{"compound": "Fm-3m BaF2(111) on monolayer ZrS2", "method": "r2SCAN+rVV10", "remark": "an idealized interface; this method failed its lab check", "high-frequency (clamped-ion) inverse interface capacitance [m²/F]": 8.5, "clamped-ion EOT penalty [Å]": 2.9}
{"compound": "tetragonal zirconia(100) (distorted by relaxation)/hexagonal tungsten carbide (11-20)", "method": "r2SCAN+rVV10", "remark": "an idealized interface; this method failed its lab check", "high-frequency (clamped-ion) inverse interface capacitance [m²/F]": 0.3, "clamped-ion EOT penalty [Å]": 0.1}
{"compound": "Fd-3m C(111) on P-6m2 WN(0001)", "method": "r2SCAN+rVV10", "remark": "an idealized interface; this method failed its lab check", "high-frequency (clamped-ion) inverse interface capacitance [m²/F]": -3.0, "clamped-ion EOT penalty [Å]": -1.0}
{"compound": "monoclinic hafnium oxide (11-1)/cubic zirconium nitride (100)", "method": "r2SCAN+rVV10", "remark": "carriers leaked into the film; an idealized interface; this method failed its lab check", "high-frequency (clamped-ion) inverse interface capacitance [m²/F]": -1.0, "clamped-ion EOT penalty [Å]": -0.4}
{"compound": "tetragonal lanthanum oxyfluoride (101)/bcc tungsten(110)", "method": "r2SCAN+rVV10", "remark": "an idealized interface; this method failed its lab check", "high-frequency (clamped-ion) inverse interface capacitance [m²/F]": -1.8, "clamped-ion EOT penalty [Å]": -0.6}